Computed values

CeSi2 (I41/amd) (on the lattice of PuSi2) was studied in HSE06, where its density of states within about 0.2 eV of the Fermi level equals 0.871 states/eV per atom. tetragonal Ni₅CoPtRu (P4/mmm, #123) was studied in HSE06, where its density of states within about 0.2 eV of the Fermi level equals 0.381 states/eV per atom, its spin polarisation near the Fermi level equals -58.24 % and its largest spin moment on one atom equals 2.449 μB. Within PBEsol, tetragonal FeCsSb (P4/nmm, #129) (at 4 GPa) is found to have a density of states within about 0.2 eV of the Fermi level of 1.018 states/eV per atom and a largest spin moment on one atom of 1.888 μB. Within WC, MnP-type NiSi (Pnma) (+3.6% shear strain between [001] and [100]) is found to have a density of states within about 0.2 eV of the Fermi level of 0.278 states/eV per atom.